First-principles data

With PBEsol, we obtain for SrAg4Sb2 (space group R-3m) (compare: mixture) a band gap in PBEsol of 0.00 eV.